DFT results

| Crystal | Symmetry | Method | Result |
|---|---|---|---|
| Sr$_{3}$LaCu$_{2}$O$_{8}$ (strontium lanthanum copper oxide) | Amm2 | r2SCAN | plasma frequency 3.45 eV; rms Fermi velocity 5.96 ×10⁵ m/s; resistivity times mean free path 25.2 ×10⁻¹⁶ Ω m²; lowest plasma frequency 0.86 eV; highest plasma frequency 4.25 eV; resistivity times mean free path along best axis 16.7 ×10⁻¹⁶ Ω m² |
| PtSbS | P213 | r2SCAN | plasma frequency 2.69 eV; rms Fermi velocity 3.44 ×10⁵ m/s; resistivity times mean free path 27.4 ×10⁻¹⁶ Ω m² |
| Th6Mn23-type Y$_{6}$Fe$_{23}$ | Fm$\bar{3}$m | r2SCAN | plasma frequency 2.42 eV; rms Fermi velocity 3.14 ×10⁵ m/s; resistivity times mean free path 33.8 ×10⁻¹⁶ Ω m²; spin polarisation of current 85 % |
| Ti8InSb2 | C2/m | r2SCAN | plasma frequency 1.25 eV; rms Fermi velocity 1.45 ×10⁵ m/s; resistivity times mean free path 49.8 ×10⁻¹⁶ Ω m²; lowest plasma frequency 1.05 eV; highest plasma frequency 1.46 eV; resistivity times mean free path along best axis 38.8 ×10⁻¹⁶ Ω m² |
| intermetallic Pd$_{4}$Ag$_{3}$Bi | I4/mmm | r2SCAN | plasma frequency 5.10 eV; rms Fermi velocity 7.36 ×10⁵ m/s; resistivity times mean free path 14.5 ×10⁻¹⁶ Ω m²; lowest plasma frequency 4.29 eV; highest plasma frequency 5.47 eV; resistivity times mean free path along best axis 12.5 ×10⁻¹⁶ Ω m² |
| YbPd(CO$_{3}$)$_{2}$ | P$\bar{1}$ | r2SCAN | plasma frequency 0.55 eV; rms Fermi velocity 0.55 ×10⁵ m/s; resistivity times mean free path 102 ×10⁻¹⁶ Ω m²; lowest plasma frequency 0.35 eV; highest plasma frequency 0.72 eV; resistivity times mean free path along best axis 65.1 ×10⁻¹⁶ Ω m² |
| La11Ni4Si6 | C2/m | r2SCAN | plasma frequency 1.26 eV; rms Fermi velocity 1.64 ×10⁵ m/s; resistivity times mean free path 57.1 ×10⁻¹⁶ Ω m²; lowest plasma frequency 0.81 eV; highest plasma frequency 1.61 eV; resistivity times mean free path along best axis 40.0 ×10⁻¹⁶ Ω m² |
| intermetallic Ba$_{6}$RhPtAg | P$\bar{3}$1c | r2SCAN | plasma frequency 1.91 eV; rms Fermi velocity 3.44 ×10⁵ m/s; resistivity times mean free path 50.0 ×10⁻¹⁶ Ω m²; lowest plasma frequency 1.67 eV; highest plasma frequency 2.01 eV; resistivity times mean free path along best axis 46.2 ×10⁻¹⁶ Ω m² |
| intermetallic LaPt$_{3}$Al$_{2}$ | Cmcm | r2SCAN | plasma frequency 3.61 eV; rms Fermi velocity 4.27 ×10⁵ m/s; resistivity times mean free path 17.5 ×10⁻¹⁶ Ω m²; lowest plasma frequency 3.05 eV; highest plasma frequency 3.95 eV; resistivity times mean free path along best axis 15.1 ×10⁻¹⁶ Ω m² |
| rock-salt EuS | - | r2SCAN+rVV10 | plasma frequency 1.19 eV; rms Fermi velocity 1.97 ×10⁵ m/s; resistivity times mean free path 78.0 ×10⁻¹⁶ Ω m²; spin polarisation of current 45 % |
| Cu5Ga | C2/m | r2SCAN | plasma frequency 8.54 eV; rms Fermi velocity 10.7 ×10⁵ m/s; resistivity times mean free path 7.39 ×10⁻¹⁶ Ω m²; lowest plasma frequency 8.31 eV; highest plasma frequency 8.69 eV; resistivity times mean free path along best axis 7.15 ×10⁻¹⁶ Ω m² |
| Sc2Rh3Ir3B4 | P2/m | r2SCAN | plasma frequency 3.73 eV; rms Fermi velocity 4.99 ×10⁵ m/s; resistivity times mean free path 19.7 ×10⁻¹⁶ Ω m²; lowest plasma frequency 3.39 eV; highest plasma frequency 4.25 eV; resistivity times mean free path along best axis 13.4 ×10⁻¹⁶ Ω m² |
| intermetallic Ba$_{3}$Au$_{2}$Sn$_{4}$ | C2/m | r2SCAN | plasma frequency 2.18 eV; rms Fermi velocity 3.39 ×10⁵ m/s; resistivity times mean free path 38.6 ×10⁻¹⁶ Ω m²; lowest plasma frequency 1.25 eV; highest plasma frequency 2.85 eV; resistivity times mean free path along best axis 24.0 ×10⁻¹⁶ Ω m² |
| intermetallic Ti$_{5}$Ga$_{2}$Sn | I4/mcm | r2SCAN | plasma frequency 2.40 eV; rms Fermi velocity 2.36 ×10⁵ m/s; resistivity times mean free path 21.6 ×10⁻¹⁶ Ω m²; lowest plasma frequency 2.33 eV; highest plasma frequency 2.44 eV; resistivity times mean free path along best axis 20.5 ×10⁻¹⁶ Ω m² |
| Y$_{2}$RuGeSi | C2/m | r2SCAN | plasma frequency 1.95 eV; rms Fermi velocity 2.45 ×10⁵ m/s; resistivity times mean free path 35.5 ×10⁻¹⁶ Ω m²; lowest plasma frequency 1.53 eV; highest plasma frequency 2.25 eV; resistivity times mean free path along best axis 26.1 ×10⁻¹⁶ Ω m² |
| Mo$_{4}$Mn$_{2}$Al$_{3}$C$_{3}$ (molybdenum manganese aluminum carbide) | C2/c | r2SCAN | plasma frequency 2.79 eV; rms Fermi velocity 2.83 ×10⁵ m/s; resistivity times mean free path 19.2 ×10⁻¹⁶ Ω m²; lowest plasma frequency 2.18 eV; highest plasma frequency 3.08 eV; resistivity times mean free path along best axis 16.3 ×10⁻¹⁶ Ω m² |
| Li$_{4}$Nd$_{3}$Ge$_{4}$ (lithium neodymium germanide) | Immm | r2SCAN | plasma frequency 2.73 eV; rms Fermi velocity 5.06 ×10⁵ m/s; resistivity times mean free path 35.1 ×10⁻¹⁶ Ω m²; lowest plasma frequency 2.20 eV; highest plasma frequency 3.38 eV; resistivity times mean free path along best axis 23.0 ×10⁻¹⁶ Ω m² |
| intermetallic Ca$_{3}$Rh | Pnma | r2SCAN | plasma frequency 2.59 eV; rms Fermi velocity 3.80 ×10⁵ m/s; resistivity times mean free path 29.3 ×10⁻¹⁶ Ω m²; lowest plasma frequency 2.31 eV; highest plasma frequency 2.83 eV; resistivity times mean free path along best axis 24.7 ×10⁻¹⁶ Ω m² |
| Ac$_{2}$Rh$_{2}$I (actinium rhodium iodide) | P$\bar{6}$m2 | r2SCAN+rVV10 | plasma frequency 2.03 eV; rms Fermi velocity 2.76 ×10⁵ m/s; resistivity times mean free path 36.4 ×10⁻¹⁶ Ω m²; lowest plasma frequency 0.56 eV; highest plasma frequency 2.46 eV; resistivity times mean free path along best axis 25.1 ×10⁻¹⁶ Ω m² |
| intermetallic HfNb$_{3}$Fe$_{8}$ | P3m1 | r2SCAN | plasma frequency 2.53 eV; rms Fermi velocity 2.06 ×10⁵ m/s; resistivity times mean free path 17.7 ×10⁻¹⁶ Ω m²; lowest plasma frequency 2.23 eV; highest plasma frequency 2.66 eV; resistivity times mean free path along best axis 16.3 ×10⁻¹⁶ Ω m² |
| intermetallic Pd$_{8}$Ga | I4/mmm | r2SCAN | plasma frequency 5.33 eV; rms Fermi velocity 4.57 ×10⁵ m/s; resistivity times mean free path 8.59 ×10⁻¹⁶ Ω m²; lowest plasma frequency 5.15 eV; highest plasma frequency 5.67 eV; resistivity times mean free path along best axis 7.23 ×10⁻¹⁶ Ω m² |
| intermetallic AgInBi | Immm | r2SCAN+rVV10 | plasma frequency 6.70 eV; rms Fermi velocity 10.2 ×10⁵ m/s; resistivity times mean free path 11.9 ×10⁻¹⁶ Ω m²; lowest plasma frequency 5.68 eV; highest plasma frequency 7.63 eV; resistivity times mean free path along best axis 9.30 ×10⁻¹⁶ Ω m² |
| LaY2Pd4Ga2 | C2/m | r2SCAN | plasma frequency 3.63 eV; rms Fermi velocity 4.08 ×10⁵ m/s; resistivity times mean free path 17.1 ×10⁻¹⁶ Ω m²; lowest plasma frequency 2.83 eV; highest plasma frequency 4.72 eV; resistivity times mean free path along best axis 11.6 ×10⁻¹⁶ Ω m² |
| Zr$_{2}$Ti$_{2}$N$_{3}$ (zirconium titanium nitride) | C2/m | r2SCAN | plasma frequency 3.64 eV; rms Fermi velocity 3.68 ×10⁵ m/s; resistivity times mean free path 14.9 ×10⁻¹⁶ Ω m²; lowest plasma frequency 3.27 eV; highest plasma frequency 4.04 eV; resistivity times mean free path along best axis 12.0 ×10⁻¹⁶ Ω m² |